Computed values

crystal & space group & method & ΔHf [eV/atom] \\
\hline
KSrBi & P63/mmc, hexagonal & WC & -0.82 \\